r²SCAN gives SrPt5P2 in No. 71 an ε2^inter(3 eV) of 9.7 and an ε2^inter(5 eV) of 7.2.

r²SCAN gives Hf4GaSi3 in Pmm2 an ε2^inter(3 eV) of 15 and an ε2^inter(5 eV) of 10.

r²SCAN+rVV10 predicts that LaY4Te5 in Immm has an ε2^inter(0.5 eV) of 7.6, an ε2^inter(0.75 eV) of 3.6, an ε2^inter(1 eV) of 2.6, an ε2^inter(1.25 eV) of 2.3, an ε2^inter(1.5 eV) of 2.6 and an ε2^inter(2 eV) of 2.8.

r²SCAN gives Y2Mg17 in No. 166 an ε2^inter(3 eV) of 6.6 and an ε2^inter(5 eV) of 1.3.

r²SCAN gives Mg3NiPd2In3 in P-62m an ε2^inter(0.5 eV) of 88, an ε2^inter(0.75 eV) of 54, an ε2^inter(1 eV) of 37, an ε2^inter(1.25 eV) of 31, an ε2^inter(1.5 eV) of 25 and an ε2^inter(2 eV) of 14.

r²SCAN predicts that Mg2ZrRh2 in No. 65 has an ε2^inter(3 eV) of 12 and an ε2^inter(5 eV) of 9.6.

r²SCAN gives La3Mg7Ag2 in No. 166 an ε2^inter(3 eV) of 8.1 and an ε2^inter(5 eV) of 4.8.

r²SCAN predicts that ScHf2NiIr2Al3 in No. 38 has an ε2^inter(3 eV) of 15 and an ε2^inter(5 eV) of 11.

r²SCAN predicts that Zr3Pd2Zn in P4/mmm has an ε2^inter(0.5 eV) of 108, an ε2^inter(0.75 eV) of 65, an ε2^inter(1 eV) of 31, an ε2^inter(1.25 eV) of 28, an ε2^inter(1.5 eV) of 21 and an ε2^inter(2 eV) of 15.

r²SCAN predicts that RuPdIn2 in No. 123 has an ε2^inter(3 eV) of 9.6 and an ε2^inter(5 eV) of 8.1.

r²SCAN predicts that La2Ni6GaSi in C2/m has an ε2^inter(3 eV) of 10 and an ε2^inter(5 eV) of 7.2.

r²SCAN gives HfZr2Cu3Al3 in No. 38 an ε2^inter(3 eV) of 14 and an ε2^inter(5 eV) of 11.